DFT results

crystal  symmetry  functional  result
ordered FeTe0.75Se0.25  Imm2  r2SCAN+rVV10  magnitude of the spin contribution to the iron magnetic moment in the presence of SOC 3.06 μB
MnFeCo2Ir2Ga2  P-4m2  r2SCAN meta-GGA  magnitude of the spin contribution to the manganese magnetic moment in the presence of SOC 3.40 μB; magnitude of the spin contribution to the iron magnetic moment in the presence of SOC 3.11 μB; magnitude of the spin contribution to the cobalt magnetic moment in the presence of SOC 1.50 μB; magnitude of the spin contribution to the iridium magnetic moment in the presence of SOC 0.22 μB; net μ_spin (SOC) 9.39 μB per formula unit
NpIBr6  C2/m  r2SCAN+rVV10  magnitude of the spin contribution to the neptunium magnetic moment in the presence of SOC 2.18 μB
TaMoFe4  F-43m  r2SCAN meta-GGA  magnitude of the spin contribution to the tantalum magnetic moment in the presence of SOC 0.25 μB; magnitude of the spin contribution to the molybdenum magnetic moment in the presence of SOC 0.45 μB; magnitude of the spin contribution to the iron magnetic moment in the presence of SOC 2.53 μB; net μ_spin (SOC) 9.77 μB per formula unit
MnPdPt2  P4/mmm  r2SCAN meta-GGA  magnitude of the spin contribution to the manganese magnetic moment in the presence of SOC 3.93 μB
Ta4MnCo  I422  r2SCAN meta-GGA  magnitude of the spin contribution to the manganese magnetic moment in the presence of SOC 2.17 μB; magnitude of the spin contribution to the cobalt magnetic moment in the presence of SOC 0.57 μB; net μ_spin (SOC) 2.06 μB per formula unit
RbPuF4  Pnma  r2SCAN meta-GGA  magnitude of the spin contribution to the plutonium magnetic moment in the presence of SOC 4.22 μB
WMo2Cr  P4mm  r2SCAN meta-GGA  magnitude of the spin contribution to the molybdenum magnetic moment in the presence of SOC 0.14 μB; magnitude of the spin contribution to the chromium magnetic moment in the presence of SOC 0.41 μB; net μ_spin (SOC) 0.17 μB per formula unit
CuMgPu2O8  Cmmm  r2SCAN meta-GGA  magnitude of the spin contribution to the copper magnetic moment in the presence of SOC 0.68 μB; magnitude of the spin contribution to the plutonium magnetic moment in the presence of SOC 1.75 μB; magnitude of the spin contribution to the oxygen magnetic moment in the presence of SOC 0.12 μB; net μ_spin (SOC) 2.77 μB per formula unit
CrAmO4  I41/amd  r2SCAN+U  magnitude of the spin contribution to the chromium magnetic moment in the presence of SOC 1.02 μB; magnitude of the spin contribution to the americium magnetic moment in the presence of SOC 5.16 μB; net μ_spin (SOC) 6.83 μB per formula unit
FeIr2Pt  P2/m  r2SCAN meta-GGA  magnitude of the spin contribution to the iron magnetic moment in the presence of SOC 3.33 μB
GdOAt  P4/nmm  r2SCAN+rVV10  magnitude of the spin contribution to the gadolinium magnetic moment in the presence of SOC 6.82 μB
Rb3K2PuO6  C2/m  r2SCAN meta-GGA  magnitude of the spin contribution to the plutonium magnetic moment in the presence of SOC 1.11 μB; net μ_spin (SOC) 0.96 μB per formula unit
SrCoTeO6  C2  r2SCAN+U  magnitude of the spin contribution to the cobalt magnetic moment in the presence of SOC 0.94 μB
Na2AcCrH8  P-3m1  r2SCAN meta-GGA  magnitude of the spin contribution to the chromium magnetic moment in the presence of SOC 2.03 μB
NaPbMoF6  P-31c  r2SCAN+U  magnitude of the spin contribution to the molybdenum magnetic moment in the presence of SOC 1.76 μB; net μ_spin (SOC) 3.00 μB per formula unit
TlNiInCl6  P312  r2SCAN+U+rVV10  magnitude of the spin contribution to the nickel magnetic moment in the presence of SOC 1.68 μB
Sc2FeAu  P4/mmm  r2SCAN meta-GGA  magnitude of the spin contribution to the scandium magnetic moment in the presence of SOC 0.32 μB; magnitude of the spin contribution to the iron magnetic moment in the presence of SOC 2.27 μB; net μ_spin (SOC) 1.04 μB per formula unit
Tl3Cu2HgF9  P-3m1  r2SCAN meta-GGA  magnitude of the spin contribution to the copper magnetic moment in the presence of SOC 0.76 μB; net μ_spin (SOC) 1.99 μB per formula unit
Gd2RuOsP2O2  P-4m2  r2SCAN meta-GGA  magnitude of the spin contribution to the gadolinium magnetic moment in the presence of SOC 6.82 μB
Na2PbNiCl6  R3  r2SCAN+U+rVV10  magnitude of the spin contribution to the nickel magnetic moment in the presence of SOC 1.69 μB
RbRa2IrO6  P21/c  r2SCAN meta-GGA  magnitude of the spin contribution to the iridium magnetic moment in the presence of SOC 0.69 μB
CaNpO2Br  P21/m  r2SCAN meta-GGA  magnitude of the spin contribution to the neptunium magnetic moment in the presence of SOC 3.00 μB
ytterbium ruthenate pyrochlore  -  r2SCAN meta-GGA  magnitude of the spin contribution to the ytterbium magnetic moment in the presence of SOC 0.75 μB; magnitude of the spin contribution to the ruthenium magnetic moment in the presence of SOC 1.22 μB